Calculated properties

## HoRhZn [Pnma, #62]
r2SCAN results
remark: 4f moments left out
magnetic moment: 0.00 μB per formula unit

## OTiV$_3$ [P4/mmm, #123]
PBEsol results
net magnetic moment: 0.00 μB per formula unit